Computed values

BCl3 [P63/m]; DD-r2SCANH; computed bandgap 8.9 eV
BaSrCaWO6 [No. 8]; DFT-HSE06; ε_∞ 3.88; refractive index n 1.97; refractive index anisotropy (Δn) 0.005; below-bandgap Fresnel reflectance 0.107; electronic polarizability 16.8 Å³ per formula unit
AgGaSnS4 [No. 82], at 600 K; r2SCAN+rVV10; intragrain lattice thermal conductivity along a for a grain size of 100 nm 0.84 W m-1 K-1; intragrain lattice thermal conductivity along b for a grain size of 100 nm 0.84 W m-1 K-1; lattice thermal conductivity along the c axis within a single 100 nm grain 0.91 W m-1 K-1
V4CAs2 [Pbam]; DFT-r2SCAN; elastic constant C44 94.5 GPa; elastic constant C55 139 GPa; elastic constant C66 125 GPa
LaGaO3/CaHf0.25Sn0.75O3 on LaAl0.75Y0.25O3(001); a dielectric-dependent hybrid + SOC; band offset VBM(LaGaO3) − VBM(CaHf0.25Sn0.75O3) 0.651 eV; computed E_g(LaGaO3) 5.78 eV; computed E_g(CaHf0.25Sn0.75O3) 5.88 eV
BaRuPF [No. 129]; DFT-PBEsol (remark: doubtful); electronic DOS in a window of about ±0.4 eV centered on the Fermi energy 0.308 states/eV per atom
MnSO4(011) surface [No. 63], terminated by 2 O, with 2 O and S beneath, from the bulk band edges; DFT-HSE06; conduction band minimum below the vacuum level 2.2 eV
rhombohedral La4Ti3O12(10-14)/tetragonal BaSrTi2O6(110) [perovskite (100)] interface; r2SCAN+rVV10 with HSE06 band edges; band offset VBM(La4Ti3O12) − VBM(BaSrTi2O6) -0.08 eV; band offset CBM(La4Ti3O12) − CBM(BaSrTi2O6) 1.11 eV